DFT results

film of orthorhombic InGaN2 (010) [wurtzite (10-10)] on orthorhombic CaSc2O4 (100) by r²SCAN+rVV10 => interfacial work of separation 0.92 J/m², d_min (film–substrate) 2.12 Å, dipole potential step across the interface 1.32 eV
CdAlSbS (space group R3m) by HSE06+D3 => magnetic moment 0.00 Bohr magnetons per atom
Ba3SrRhO6 (space group R-3c), at 600 K by DFT-r2SCAN => phonon thermal conductivity 2.0 W/mK, monoisotopic lattice thermal conductivity 2.0 W/mK, κL at 100 nm grain size 1.7 W/mK, phonon thermal diffusivity 0.83 mm²/s, isochoric heat capacity per unit volume 2.39 MJ/(m³ K), anharmonic phonon linewidth as a percentage of phonon frequency (weighted by heat capacity) 5.7
Rb2MnSnS4 (space group I-4) by DFT-HSE06 => calculated Eg 2.83 eV
SrTiN2 (space group P4/nmm), p-type carriers by HSE06 with spin–orbit coupling => Seebeck coefficient at 900 K and a carrier concentration of 1e+18 cm⁻³ 772 μV K⁻¹, Seebeck coefficient at 900 K and a carrier concentration of 1e+19 cm⁻³ 574 μV K⁻¹, Seebeck coefficient at 900 K and a carrier concentration of 1e+20 cm⁻³ 376 μV K⁻¹, Seebeck coefficient at 900 K and a carrier concentration of 1e+21 cm⁻³ 186 μV K⁻¹
α-quartz SiO2, (V_Si + Hf_Si) complex by PBE0 (remark: the host may rearrange around Hf_Si–v_Si(-1); Hf_Si–v_Si(-4) can rearrange into a lower defect; Hf_Si–v_Si(-4) has rearranged away from the named sites; Hf_Si–v_Si(-4) may not be converged; Hf_Si–v_Si can rearrange into a lower defect) => ε(1−/4−) − Ev 6.30 eV
ScHf5N6 (space group C2/m) by DFT-r2SCAN => Fermi-level DOS projected onto Sc 3d orbitals (per eV per Sc atom) 0.36, Fermi-level DOS projected onto Hf 5d orbitals (per eV per Hf atom) 0.46, Fermi-level DOS projected onto N 2p orbitals (per eV per N atom) 0.092
Rb2Te3 (space group Pnma), As on Te's site, site 4c at 0.38 0.25 0.17 by DD-RSH-CAM => ε(0/1−) − Ev 1.20 eV, Ec − ε(0/1−) 0.43 eV